First-principles data

Q: What does GGA-PBEsol give for Mg2CrN3 [C2/c]?
A: The conventional cell volume is 262.5 Å³, the number of atoms in the cell is 24 and the volume per atom is 10.94 Å³.

Task: estimate the r²SCAN+rVV10 result for RbNaTe [P4/nmm].
Answer: conventional cell volume (6 atoms) 219.7 Å³

Q: What does r²SCAN give for Fe2AlSn [P4/mmm]?
A: The conventional cell volume (4 atoms) is 59.44 Å³.

Q: What does GGA-PBEsol give for monoclinic HfTiW2O8 [Cm]?
A: The conventional cell volume is 306.9 Å³ and the number of atoms in the cell is 24.

Q: What does GGA-PBE give for monoclinic cobalt monogermanide?
A: The conventional cell volume is 214.2 Å³ and the number of formula units Z is 8.

Task: estimate the GGA-PBEsol result for BaPtTe [I41md].
Answer: conventional cell volume 337.3 Å³, number of atoms in the cell 12 and volume per atom 28.11 Å³

Q: What does TPSS give for cubic Hf3GaC [Pm-3m]?
A: The conventional cell volume is 86.64 Å³ and the number of atoms in the cell is 5.

Task: estimate the PBE+D3(BJ) result for trigonal Al8Se5S3 [P3m1].
Answer: conventional cell volume 372.5 Å³, number of formula units Z 1 and volume per atom 23.28 Å³